Task: estimate the GGA-PBEsol result for LiSmPd₂P₂ [P3̄m1].
Answer: unit cell volume 95.96 Å³ and number of atoms in the cell 6

Q: What does r²SCAN give for Co5Ga4Sb2 [C2/m]?
A: The cell volume V (22 atoms) is 331.1 Å³.

Task: estimate the r²SCAN result for Li₇TmPt₂ [R3̄m].
Answer: volume of the unit cell (hexagonal axes, 30 atoms) 517.5 Å³ and volume per atom 17.25 Å³

Q: What does SevenNet-0 (machine-learned potential) give for Sr₂IrSnO₆ [P4/mmm]?
A: The volume of the unit cell (Z = 1) is 133.5 Å³.

Q: What does r2SCAN+rVV10 give for HfSnSe₄ [Imm2]?
A: The unit cell volume is 314.5 Å³, the number of atoms in the cell is 12 and the volume per atom is 26.20 Å³.

Q: What does DFT-LDA give for VFeCoSi [F-43m]?
A: The volume of the unit cell (16 atoms) is 170.0 Å³ and the volume per atom is 10.62 Å³.

Q: What does GGA-PBEsol give for Hf₃TiN₄ [Pm3̄m]?
A: The volume of the conventional unit cell (8 atoms) is 88.15 Å³.

Task: estimate the r²SCAN result for Li2Nb2Se3S [P3m1].
Answer: volume of the unit cell 140.9 Å³ and number of formula units Z 1

Task: estimate the r²SCAN result for Sm₃Pt₇Sb₄ [C2/m].
Answer: cell volume 576.5 Å³ and number of formula units Z 2

Task: estimate the r²SCAN result for Sr2Rh [Fm-3m].
Answer: volume of the conventional unit cell (12 atoms) 386.9 Å³ and volume per atom 32.24 Å³

Q: What does r²SCAN give for Mg₄Pt₃H₄ [I4/mmm]?
A: The cell volume V (Z = 2) is 264.9 Å³.

Task: estimate the r²SCAN result for InAg [P6₃/mmc].
Answer: unit cell volume 90.87 Å³ and number of formula units Z 2